Simulation summary

Task: estimate the LDA result for Sn<sub>3</sub>S<sub>2</sub>Se<sub>4</sub> [#12].
Answer: cell volume V 427.0 Å³ and number of atoms in the cell 18

Task: estimate the HSE result for Sr2Sc2O5 [Cmce].
Answer: cell volume V (36 atoms) 455.4 Å³

Task: estimate the r2SCAN+rVV10 result for Cu<sub>2</sub>Se<sub>3</sub> [#31].
Answer: cell volume V 1566 Å³ and number of atoms in the cell 80

Q: What does r2SCAN+U give for RbMnIO<sub>6</sub> [#149]?
A: The cell volume V is 141.1 Å³, the number of formula units Z is 1 and the volume per atom is 15.68 Å³.

Task: estimate the MACE-MPA-0+D3(BJ) (machine-learned potential) result for Si<sub>2</sub>SSe<sub>3</sub> [#12].
Answer: cell volume V (24 atoms) 654.0 Å³ and volume per atom 27.25 Å³

Task: estimate the GGA-PBEsol result for InHBr [#12].
Answer: cell volume V (Z = 4) 345.2 Å³

Task: estimate the r²SCAN result for LiTi4N4 [I4/m].
Answer: cell volume V (Z = 2) 189.4 Å³

Q: What does GGA-PBEsol give for HgBe<sub>7</sub>S<sub>5</sub>Se<sub>3</sub> [#156]?
A: The cell volume V is 261.2 Å³, the number of formula units Z is 1 and the volume per atom is 16.33 Å³.

Task: estimate the r²SCAN result for Y<sub>2</sub>AsSb [#194].
Answer: cell volume V 220.3 Å³ and number of formula units Z 2

Q: What does SevenNet-0+D3(BJ) (machine-learned potential) give for carbon disulphide [#60] (remark: doubtful: it relaxed to a cell whose proportions differ from the given one's by over 8%)?
A: The cell volume V (12 atoms) is 346.9 Å³.

Task: estimate the r²SCAN result for TlSbF6 [R-3].
Answer: cell volume V (hexagonal axes) 387.1 Å³ and number of atoms in the cell 24

Task: estimate the r2SCAN+D3(BJ) result for AsSeI [#11].
Answer: cell volume V 182.8 Å³ and number of formula units Z 2